Computed values

Within r2SCAN+U+rVV10, KFe2Br8 (C2/m) is found to have a minimum Fe–Br interatomic distance of 2.33 Å and a minimum K–Br interatomic distance of 3.24 Å.
Mg3Pt2Cd2 (R-3m) (same cell size and shape as Mg3Pt2In2) was studied in r²SCAN, where its C33 equals 113.6 GPa, its C44 equals 20.02 GPa, its VRH Poisson's ratio equals 0.398, its polycrystalline P-wave velocity equals 3.643 km/s, its polycrystalline transverse sound velocity equals 1.502 km/s and its elastic Debye temperature θD equals 189.1 K.
GeSb2Te4 (Pbam) was studied in r2SCAN+rVV10, where its m*h,∥c equals 0.25 m0, its hole effective mass along a equals 0.29 m0 and its hole effective mass along b equals 6.4 m0.
Sr3AuZn3 (C2/m) was studied in r²SCAN, where its N(EF) including spin-orbit coupling equals 0.69 per eV per atom.
RuZn (P-6m2) was studied in r2SCAN, from the Fermi surface, where its ⟨ωp⟩ equals 6.70 eV.
Within r2SCAN+rVV10, a R-3m CdCl2 (0001)/F-43m ZnSe (111)A junction is found to have an ideal work of separation (W_sep) of 0.284 J/m², a shortest interfacial contact distance of 2.99 Å and a dipole-induced potential shift at the interface of -0.452 eV.
The (001) face of InGa2AlO6 (C2/c) (terminated by O over 2 O, from the bulk band edges) was studied in r²SCAN, where its surface ionisation energy equals 7.4 eV.
Within r²SCAN, Cr5P3 (P6_3/mcm) is found to have a mass per unit volume of 6.15 g cm⁻³.